DFT (PBEsol) run on tetragonal CdAl₂GeN₄ in No. 121 (remark: without LO-TO splitting) finished: highest Γ-point phonon frequency = 720 1/cm
DFT (r2SCAN) run on Ga3Al2PAs4 in R3m, -0.8% uniaxial strain along [11-20] (remark: without LO-TO splitting) finished: highest Γ-point phonon frequency = 387 1/cm
DFT (PBEsol) run on trigonal CaLuNi₂As₂ in No. 164 (remark: without LO-TO splitting) finished: highest Γ-point phonon frequency = 287 1/cm
PET-MAD-S 1.6+D3(BJ) (machine-learned potential) run on trigonal Cr₂S₃Se in No. 156 (remark: without LO-TO splitting) finished: highest Γ-point phonon frequency = 505 1/cm
DFT (r2SCAN) run on rock-salt ScSe in Fm-3m (remark: without LO-TO splitting) finished: highest Γ-point phonon frequency = 237 1/cm
DFT (PBEsol) run on trigonal Ta₃Ti₃CN₂ in No. 156 (remark: without LO-TO splitting) finished: highest Γ-point phonon frequency = 653 1/cm
DFT (PBEsol) run on tetragonal HgCd₄Se₅ in No. 82 (remark: without LO-TO splitting) finished: highest Γ-point phonon frequency = 191 1/cm
DFT (PBEsol) run on trigonal Pb₃Zn₅S₆Te₂ in No. 156 (remark: without LO-TO splitting) finished: highest Γ-point phonon frequency = 324 1/cm
DFT (PBEsol) run on orthorhombic LaRu₂B₂ in No. 70 (remark: without LO-TO splitting) finished: highest Γ-point phonon frequency = 744 1/cm
DFT (PBEsol) run on Pb3Sn2ZnS6 in C2/m (remark: without LO-TO splitting) finished: highest Γ-point phonon frequency = 304 1/cm
hybrid DFT (HSE06) run on 4H-Ge, -2.4% uniaxial deformation along [11-20] (remark: without LO-TO splitting) finished: highest Γ-point phonon frequency = 309 1/cm [measured: unstrained Ge (diamond, Fd-3m): highest zone-centre phonon = 300.7 cm⁻¹ (single crystal, 298 K, Raman scattering)]
DFT (r2SCAN) run on BaMnGe in P4/nmm, -3% biaxial strain in the (100) plane (remark: doubtful: this method may have relaxed the cell to another structure than the given one; without LO-TO splitting) finished: highest Γ-point phonon frequency = 219 1/cm
DFT (PBEsol) run on rhombohedral BaAu₃Si in No. 160 (remark: without LO-TO splitting) finished: highest Γ-point phonon frequency = 311 1/cm
DFT (r2SCAN) run on monoclinic GaAl₂B₂N₅ in No. 8 (remark: without LO-TO splitting) finished: highest Γ-point phonon frequency = 1009 1/cm
DFT (r2SCAN) run on monoclinic Ba₄ZnCuO₆ in No. 12 (remark: without LO-TO splitting) finished: highest Γ-point phonon frequency = 532 1/cm
PET-OMat-S+D3(BJ) (machine-learned potential) run on cubic LiNbRuGe in No. 216 (remark: without LO-TO splitting) finished: highest Γ-point phonon frequency = 441 1/cm